Q: What does r2SCAN, harmonic, at constant volume give for AgBeCdInPo4 (I-4)?
A: The harmonic vibrational heat capacity at 298 K calculated with r2SCAN is 191.2 J/(mol K).

Task: estimate the r2SCAN, harmonic, at constant volume result for orthorhombic Hf2ZrIrN (Cmcm, #63).
Answer: harmonic vibrational heat capacity at 298 K calculated with r2SCAN 112.5 J/(mol K)

Q: What does r2SCAN, harmonic, at constant volume give for hexagonal Zn4Ga2O7 (P63/mmc, #194)?
A: The harmonic vibrational heat capacity at 298 K calculated with r2SCAN is 252 J/(mol K).

Q: What does r2SCAN, harmonic, at constant volume give for monoclinic K2Mg3S4 (P2/c, #13)?
A: The harmonic vibrational heat capacity at 298 K calculated with r2SCAN is 203.4 J/(mol K).

Q: What does r2SCAN, harmonic, at constant volume give for rhombohedral LaAlO3 (R-3c)?
A: The harmonic vibrational heat capacity at 298 K calculated with r2SCAN is 93.5 J/(mol K).
When it is measured, the heat capacity is 185.29 J/(mol K) for La2Al2O6 (298 K).

Q: What does r2SCAN, harmonic, at constant volume give for W9Tc11Zn3Si37 (P4mm)?
A: The harmonic vibrational heat capacity at 298 K calculated with r2SCAN is 1284 J/(mol K).

Task: estimate the r2SCAN, harmonic, at constant volume result for orthorhombic Cu2MgSiS4 (Pmn21, #31).
Answer: harmonic vibrational heat capacity at 298 K calculated with r2SCAN 173.6 J/(mol K)

Task: estimate the r2SCAN+rVV10, harmonic, at constant volume result for triclinic MoNOF7 (P1, #1).
Answer: harmonic vibrational heat capacity at 298 K calculated with r2SCAN 195 J/(mol K)

Task: estimate the r2SCAN, harmonic, at constant volume result for orthorhombic SrTi5O11 (Pnma, #62).
Answer: harmonic vibrational heat capacity at 298 K calculated with r2SCAN 318 J/(mol K)

Q: What does r2SCAN+rVV10, harmonic, at constant volume give for rhombohedral Sc2SiTe (R-3m, #166)?
A: The harmonic vibrational heat capacity at 298 K calculated with r2SCAN is 92.0 J/(mol K).

Task: estimate the r2SCAN+rVV10, harmonic, at constant volume result for monoclinic K2ZnZrSe3S (Pm, #6).
Answer: harmonic vibrational heat capacity at 298 K calculated with r2SCAN 190.4 J/(mol K)

Q: What does r2SCAN, harmonic, at constant volume give for tetragonal UNi4P2 (P42/mnm, #136)?
A: The harmonic vibrational heat capacity at 298 K calculated with r2SCAN is 159.6 J/(mol K).

Q: What does r2SCAN, harmonic, at constant volume give for D022-TiGa3?
A: The harmonic vibrational heat capacity at 298 K calculated with r2SCAN is 93.6 J/(mol K).

Task: estimate the r2SCAN, harmonic, at constant volume result for orthorhombic lithium metasilicate (Li2SiO3) (Cmc21, #36).
Answer: harmonic vibrational heat capacity at 298 K calculated with r2SCAN 97.2 J/(mol K)
When it is measured, the heat capacity is 23.68 cal/(mol K) (298 K).

Q: What does r2SCAN, harmonic, at constant volume give for tetragonal YNi4P2 (P42/mnm, #136)?
A: The harmonic vibrational heat capacity at 298 K calculated with r2SCAN is 157.5 J/(mol K).

Task: estimate the r2SCAN, harmonic, at constant volume result for Pd12Au3Sb (Im-3m).
Answer: harmonic vibrational heat capacity at 298 K calculated with r2SCAN 386 J/(mol K)

Q: What does r2SCAN, harmonic, at constant volume give for tetragonal NdZnSbO (P4/nmm, #129) (element: Zn)?
A: The harmonic vibrational heat capacity at 298 K calculated with r2SCAN is 91.2 J/(mol K).

Task: estimate the r2SCAN, harmonic, at constant volume result for hexagonal KGa2Mo6N9 (P-6, #174).
Answer: harmonic vibrational heat capacity at 298 K calculated with r2SCAN 326 J/(mol K)

Q: What does r2SCAN, harmonic, at constant volume give for Mg2HgZnSe4 (I-42m)?
A: The harmonic vibrational heat capacity at 298 K calculated with r2SCAN is 187.2 J/(mol K).

Q: What does r2SCAN+rVV10, harmonic, at constant volume give for monoclinic Gd4Te7 (P2, #3)?
A: The harmonic vibrational heat capacity at 298 K calculated with r2SCAN is 268 J/(mol K).

Task: estimate the r2SCAN, harmonic, at constant volume result for CsCl-type PdIn.
Answer: harmonic vibrational heat capacity at 298 K calculated with r2SCAN 48.8 J/(mol K)

Q: What does r2SCAN, harmonic, at constant volume give for cubic silver antimonate (AgSbO3) (F-43m, #216)?
A: The harmonic vibrational heat capacity at 298 K calculated with r2SCAN is 97.5 J/(mol K).

Task: estimate the r2SCAN+rVV10, harmonic, at constant volume result for cubic Lu2CdSe4 (Fd-3m, #227).
Answer: harmonic vibrational heat capacity at 298 K calculated with r2SCAN 168.7 J/(mol K)

Task: estimate the r2SCAN, harmonic, at constant volume result for orthorhombic Ni4SiB (Pnma, #62).
Answer: harmonic vibrational heat capacity at 298 K calculated with r2SCAN 127.8 J/(mol K)